InBiO₄ (Cmmm) by HSE => unit-cell volume 158.5 Å³, number of atoms in the cell 12
ZrNbGe2Sb2 (P4mm) by HSE12 => unit-cell volume (6 atoms) 118.2 Å³